First-principles data

r2SCAN gives tetragonal RbCu4S3 (P4/mmm, tetragonal) a reflectance trough wavelength of 690 nm and a reflectance at the dip minimum of 11 %.
r2SCAN predicts that orthorhombic HfV5Mo6 (Immm, orthorhombic) has a reflectance trough wavelength of 440 nm and a reflectance at the dip minimum of 55 %.
r2SCAN gives orthorhombic FeCo7 (Fmmm, orthorhombic) a reflectance trough wavelength of 440 nm and a reflectance at the dip minimum of 53 %.
r2SCAN gives orthorhombic TaRh6Be5 (Immm, orthorhombic) a reflectance trough wavelength of 470 nm and a reflectance at the dip minimum of 47 %.